DFT results

- Zn2Mn3O8 (space group C2/m): WC total spin moment 9.00 μB per formula unit
- double perovskite Ba2YbRuO6: r²SCAN total spin moment 0.00 μB per formula unit
- D019 MoRh3 (space group P63/mmc): r²SCAN total spin moment 0.00 μB per formula unit
- NbS3-I (space group P-1, No. 2): r2SCAN+D4 total spin moment 0.00 μB per formula unit
- Bi2IrO7 (space group C2/c, No. 15): r2SCAN+rVV10 total spin moment 0.00 μB per formula unit
- VAgSb (space group P4/nmm): r²SCAN total spin moment 0.00 μB per formula unit
- AcAlI (space group P-3m1, No. 164): r2SCAN+rVV10 (remark: the magnetic order is undecided) total spin moment 0.20 μB per formula unit
- LuThSi2 (space group C2/c, No. 15): r²SCAN total spin moment 0.00 μB per formula unit
- Ta3AsO10 (space group P1, No. 1): r²SCAN total spin moment 0.00 μB per formula unit
- 4H-NbSe2 (space group P-6m2): r2SCAN+rVV10 total spin moment 0.9 μB per formula unit
- TmNiI (space group P-3m1, No. 164): r2SCAN+rVV10 (remark: 4f moments left out; the magnetic order is undecided) total spin moment 0.1 μB per formula unit
- Li3NiCu5Ge3 (space group P-6m2): r²SCAN total spin moment 0.00 μB per formula unit
- HfF3 (space group Pm-3m): r2SCAN+rVV10 total spin moment 0.9 μB per formula unit
- Co5RuGe2Si (space group Amm2, No. 38): r²SCAN (remark: another spin order may be lower) total spin moment 6.95 μB per formula unit
- FeCo2Al4 (space group I4/mmm, No. 139): WC total spin moment 0.00 μB per formula unit
- Fe3OF7 (space group Cc, No. 9): r2SCAN+U total spin moment 0.00 μB per formula unit